r2SCAN+rVV10 run on a-C0.51H0.29Si0.15O0.05 (2.197 g/cc) (remark: a learned potential made the glass; this method failed its lab check; its conductivities tend to be low) finished: κ_AF at 600 K = 1.20 W m⁻¹ K⁻¹
r2SCAN+rVV10 run on a-Sb0.45S0.36Ge0.19 (remark: a learned potential made the glass; this method failed its lab check; its conductivities tend to be low) finished: κ_AF at 600 K = 0.160 W m⁻¹ K⁻¹
r2SCAN+rVV10 run on a-Al0.82Ti0.13Ta0.05O1.62 (remark: a learned potential made the glass; this method failed its lab check; its conductivities tend to be low) finished: κ_AF at 600 K = 1.69 W m⁻¹ K⁻¹
r2SCAN+rVV10 run on a-Al20.9Si16.4O59.5N3.1 (remark: a learned potential made the glass; this method failed its lab check; its conductivities tend to be low) finished: κ_AF at 600 K = 1.38 W m⁻¹ K⁻¹
r2SCAN+rVV10 run on amorphous silicon-nitrogen-hydrogen (59 at.% Si, 36 at.% N and 5 at.% H, 2.569 g/cc) (remark: a learned potential made the glass; this method failed its lab check; its conductivities tend to be low) finished: κ_AF at 600 K = 1.05 W m⁻¹ K⁻¹
r2SCAN+rVV10 run on a-La-Hf-O (cation ratio La:Hf = 70:30) (remark: a learned potential made the glass; this method failed its lab check; its conductivities tend to be low) finished: κ_AF at 100 K = 0.428 W m⁻¹ K⁻¹, κ_AF at 150 K = 0.562 W m⁻¹ K⁻¹, κ_AF at 200 K = 0.652 W m⁻¹ K⁻¹, κ_AF at 250 K = 0.711 W m⁻¹ K⁻¹, κ_AF at 400 K = 0.796 W m⁻¹ K⁻¹, κ_AF at 500 K = 0.821 W m⁻¹ K⁻¹
r2SCAN+rVV10 run on amorphous Ti85Pb15 oxide (remark: a learned potential made the glass; this method failed its lab check; its conductivities tend to be low) finished: κ_AF at 600 K = 1.18 W m⁻¹ K⁻¹
r2SCAN+rVV10 run on a-Te0.42Ge0.29As0.21Se0.08 (remark: a learned potential made the glass; this method failed its lab check; its conductivities tend to be low) finished: κ_AF at 100 K = 0.126 W m⁻¹ K⁻¹, κ_AF at 150 K = 0.132 W m⁻¹ K⁻¹, κ_AF at 200 K = 0.134 W m⁻¹ K⁻¹, κ_AF at 250 K = 0.135 W m⁻¹ K⁻¹, κ_AF at 400 K = 0.137 W m⁻¹ K⁻¹, κ_AF at 500 K = 0.137 W m⁻¹ K⁻¹
r2SCAN+rVV10 run on amorphous Ge50Ta50 oxide (remark: a learned potential made the glass; this method failed its lab check; its conductivities tend to be low) finished: κ_AF at 100 K = 0.350 W m⁻¹ K⁻¹, κ_AF at 150 K = 0.454 W m⁻¹ K⁻¹, κ_AF at 200 K = 0.523 W m⁻¹ K⁻¹, κ_AF at 250 K = 0.573 W m⁻¹ K⁻¹, κ_AF at 400 K = 0.660 W m⁻¹ K⁻¹, κ_AF at 500 K = 0.690 W m⁻¹ K⁻¹
r2SCAN+rVV10 run on amorphous Ge8S56Se36 (remark: a learned potential made the glass; this method failed its lab check; its conductivities tend to be low) finished: κ_AF at 100 K = 0.116 W m⁻¹ K⁻¹, κ_AF at 150 K = 0.123 W m⁻¹ K⁻¹, κ_AF at 200 K = 0.125 W m⁻¹ K⁻¹, κ_AF at 250 K = 0.127 W m⁻¹ K⁻¹, κ_AF at 400 K = 0.129 W m⁻¹ K⁻¹, κ_AF at 500 K = 0.129 W m⁻¹ K⁻¹
r2SCAN+rVV10 run on a-Se0.76In0.18Sb0.06 (remark: a learned potential made the glass; this method failed its lab check; its conductivities tend to be low) finished: κ_AF at 100 K = 0.153 W m⁻¹ K⁻¹, κ_AF at 150 K = 0.162 W m⁻¹ K⁻¹, κ_AF at 200 K = 0.166 W m⁻¹ K⁻¹, κ_AF at 250 K = 0.168 W m⁻¹ K⁻¹, κ_AF at 400 K = 0.170 W m⁻¹ K⁻¹, κ_AF at 500 K = 0.171 W m⁻¹ K⁻¹
r2SCAN+rVV10 run on amorphous Si45As6Se49 (remark: a learned potential made the glass; this method failed its lab check; its conductivities tend to be low) finished: κ_AF at 600 K = 0.213 W m⁻¹ K⁻¹
r2SCAN+rVV10 run on amorphous Al57Si43 oxide (remark: a learned potential made the glass; this method failed its lab check; its conductivities tend to be low) finished: κ_AF at 100 K = 0.479 W m⁻¹ K⁻¹, κ_AF at 150 K = 0.707 W m⁻¹ K⁻¹, κ_AF at 200 K = 0.874 W m⁻¹ K⁻¹, κ_AF at 250 K = 0.996 W m⁻¹ K⁻¹, κ_AF at 400 K = 1.21 W m⁻¹ K⁻¹, κ_AF at 500 K = 1.28 W m⁻¹ K⁻¹
r2SCAN+rVV10 run on a-Ge0.47Se0.45As0.08 (remark: a learned potential made the glass; this method failed its lab check; its conductivities tend to be low) finished: κ_AF at 600 K = 0.214 W m⁻¹ K⁻¹
r2SCAN+rVV10 run on a-Al0.61Si0.26Ta0.13O1.76 (remark: a learned potential made the glass; this method failed its lab check; its conductivities tend to be low) finished: κ_AF at 600 K = 1.23 W m⁻¹ K⁻¹
r2SCAN+rVV10 run on amorphous Hf75Si13Ge12 oxide (remark: a learned potential made the glass; this method failed its lab check; its conductivities tend to be low) finished: κ_AF at 600 K = 0.836 W m⁻¹ K⁻¹